Calculated properties

Calculations on the (10-10) surface of AcCl3 (space group P63/m) (ending in Cl over Cl and Ac, from the bulk band edges) with r2SCAN+rVV10 yield a conduction band minimum below the vacuum level of 2.6 eV.